Task: estimate the DFT-r2SCAN result for hcp Re (P6_3/mmc, no. 194).
Answer: unit cell volume 29.40 Å³ and number of atoms in the cell 2

Q: What does SCAN give for cubic perovskite PbGeO3?
A: The unit cell volume (5 atoms) is 56.30 Å³.